Within r²SCAN, Pt4NiAlCo4 (Cmmm, no. 65) is found to have a longitudinal wave speed cL in a polycrystal of 4.883 km s⁻¹, a polycrystalline shear wave velocity of 2.605 km s⁻¹ and a Debye characteristic temperature from elastic data of 367.6 K. B_Ge in Cu2GeS3 (Imm2, no. 44) (substituted fraction x = 1/5) was studied in MACE-MPA-0 (machine-learned potential), where its energy of substitution equals 0.1 eV. Si–As–Se glass (45 at.% Si, 6 at.% As and 49 at.% Se) was studied in r2SCAN+rVV10 (remark: a learned potential made the glass; its conductivities tend to be high), where its 300 K min. thermal conductivity (Cahill-Pohl) equals 0.41 W/m-K, its Cahill–Pohl κ_min in the high-temperature limit equals 0.42 W/m-K, its longitudinal acoustic (LA) sound velocity vLA equals 3.29 km s⁻¹ and its shear wave velocity equals 1.86 km s⁻¹. CrSbSe (P2_1/c, no. 14) was studied in r²SCAN, where its magnitude of CQ(Sb) equals 708 MHz, its Sb NQR frequency ν_NQR (highest line) equals 211 MHz, its electric field gradient Vzz at Se equals 17.9 ×10²¹ V/m² and its quadrupole asymmetry parameter for selenium equals 0.29. Electrons in Sr2NdTaO6 (P21/c) was studied in HSE06, where its (PF/τ)_max (300 K, abs(S) ≥ 100 μV/K) equals 4.2 ×10¹⁰ W/(m K² s). ZrAuAl (P6_3mc, no. 186) was studied in r²SCAN (remark: metallic, and in good metals electrons carry most of the heat), where its electronic thermal conductivity at 300 K from the Wiedemann–Franz law (PBEsol) equals 18 W/m-K, its K/μ equals 1.72, its longitudinal sound velocity vL equals 4.90 km s⁻¹, its shear sound velocity equals 2.81 km s⁻¹, its average sound speed v_avg equals 3.12 km s⁻¹, its Debye temperature equals 349 K and its amorphous limit of the lattice thermal conductivity equals 0.83 W/m-K. Within MACE-MPA-0 (machine-learned potential), Cu2Tl2STe3 (C2, no. 5) is found to have a wavenumber of the lowest-lying optical phonon at the Brillouin zone centre (negative if imaginary) of 37.09 cm^-1. Within BEEF-vdW, ScHf2NbC4 (P2/m, no. 10) is found to have a calculated electronic band gap of 0.0 eV.